First-principles data

| Crystal | Symmetry | System | Theory | Remark | Result |
|---|---|---|---|---|---|
| monoclinic lanthanum scandium borate | C2/c | - | DFT (r2SCAN) | - | lanthanum electric field gradient (V$_{zz}$) -6.59 ×10²¹ V/m²; EFG asymmetry parameter η at the La site 0.51; absolute value of eQV_zz/h at the lanthanum nucleus 32.8 MHz; maximum lanthanum nuclear quadrupole resonance (NQR) frequency 6.84 MHz |
| LiMnTiO4 | C2/c | - | r²SCAN+U | - | formation energy per atom -2.64 eV/atom |
| amorphous SiO2 | - | Co on Si's site, mean over sites, Fermi level at the valence band's top, against fcc Co and Si | DFT (r2SCAN) | the same calculation in HSE06 failed its lab check; a learned potential made the glass | defect formation energy (q = +1) 7.35 eV; defect formation energy (q = 0) 7.28 eV; defect formation energy (q = -1) 9.77 eV; defect formation energy (q = -2) 14.90 eV |
| HfOsP | P-62m | on the lattice of TiOsP | HSEsol | - | mean density of states in a window of roughly ±0.2 eV centred on E$_F$ 0.430 states/eV per atom |
| Si$_3$Ge(112) [diamond structure (110)]/CuAlS$_2$(110) heterostructure | - | - | hybrid DFT (HSE06) | not checked against measurements | VBO (Si$_3$Ge relative to CuAlS$_2$) 1.58 eV |
| BaAl$_2$Te$_4$ | P4/nbm | at T = 300 K | r²SCAN+rVV10 | - | a-axis κ$_{ph}$ within one 100 nm crystallite 1.1 W/(m K); intragranular κ$_{lat}$ along the b axis (grain size 100 nm) 1.1 W/(m K); lattice thermal conductivity κ$_L$ of an individual 100 nm crystallite along the c axis 2.2 W/(m K) |
| PbCd$_2$ZnF$_8$ | P2/m | - | DFT (r2SCAN) | - | a-axis electron effective mass 0.74 m_0; electron effective mass along b 0.76 m_0; conduction-band effective mass along c 1.8 m_0 |
| FrCu$_2$F$_6$ | I4$_1$/amd | - | DFT (r2SCAN) | - | density of electronic states at ε$_F$ 0.11 per eV per atom |
| YBe$_3$P$_3$ | R$\bar{3}$ | - | DFT (r2SCAN) | - | formation energy per atom -0.78 eV/atom |
| Sc$_6$Ru$_5$Pd | Immm | - | DFT (r2SCAN) | - | number of 3d electrons per scandium atom in filled states 1.8; E$_F$-referenced center of mass of the occupied Sc 3d partial DOS -1.89 eV; number of 4d electrons per ruthenium atom in filled states 7.6; E$_F$-referenced center of mass of the occupied Ru 4d partial DOS -1.71 eV; number of 4d electrons per palladium atom in filled states 9.3; E$_F$-referenced center of mass of the occupied Pd 4d partial DOS -3.60 eV |
| Sc2OsIr | Fm-3m | (331) surface | DFT (r2SCAN) | - | workfunction 4.06 eV |
| TaCo2B | P21/c | - | DFT (r2SCAN) | - | mean density of states in a window of roughly ±0.4 eV centred on E$_F$ 0.776 states/eV per atom; Voigt–Reuss–Hill shear modulus 146.1 GPa; E$_{Hill}$ 376.5 GPa; VRH Poisson's ratio 0.289; speed of sound (longitudinal, polycrystalline) 6.343 km s⁻¹; transverse sound velocity v$_t$ of the polycrystalline aggregate 3.458 km s⁻¹ |